Calculated properties

compound; space group; functional; result
silver (Ag); -; r2SCAN meta-GGA; cell volume (4 atoms) 69.38 Å³
Mn2In2O7; Fd-3m; r2SCAN+U; "cell volume (88 atoms) 922.2 Å³; volume per atom 10.48 Å³"
KBaBi; F-43m; r2SCAN meta-GGA; cell volume (Z = 4) 586.9 Å³
cubic mercuric fluoride; -; OFR2; cell volume (12 atoms) 169.1 Å³
Li7AgO4; P-43m; r2SCAN meta-GGA; "cell volume 111.0 Å³; number of formula units Z 1"
BaRuIrAs₂; I-4m2; HSE06 hybrid DFT; "cell volume 213.1 Å³; number of formula units Z 2"
W₂Al₂S₇O; Imm2; PET-OMAD-S (machine-learned potential); cell volume (Z = 2) 413.6 Å³
GeSiN₂S; Cm; MACE-MPA-0 (machine-learned potential); "cell volume 299.4 Å³; number of formula units Z 4; volume per atom 14.97 Å³"
Ga4S3Se3; P2/m; r2SCAN+D3(BJ); "cell volume 206.6 Å³; number of formula units Z 1"
MoTeO₆; R-3; r2SCAN+U; "cell volume (hexagonal axes) 289.2 Å³; number of atoms in the cell 24"
wurtzite zinc telluride; -; r2SCAN+rVV10; "cell volume 112.9 Å³; number of formula units Z 2; volume per atom 28.23 Å³"
TiMo₃S₆Te₂; P3m1; rVV10; cell volume (Z = 1) 248.2 Å³
NdTmH₂Br₄; P-6m2; r2SCAN+rVV10; cell volume (8 atoms) 180.5 Å³
CuPSe₂; C2/c; r2SCAN+rVV10; "cell volume (Z = 8) 688.3 Å³; volume per atom 21.51 Å³"
NaLiS2; P3m1; PET-OMat-S (machine-learned potential); "cell volume 157.7 Å³; number of formula units Z 2"
CdInAsS; R3m; r2SCANh; cell volume (hexagonal axes, 12 atoms) 322.3 Å³